First-principles data

Compound  Space group  Method  Width of the hyperbolic region [eV]  Mean ε2 over 800–2500 nm (interband only, no Drude term)
CaPdP  No. 187  r2SCAN  0.69  9.1
Mg4PtAg3  No. 123  r2SCAN  0.00  24
Ni5AlSi  No. 123  r2SCAN  0.00  46
Fe4Rh  No. 166  r2SCAN  0.00  34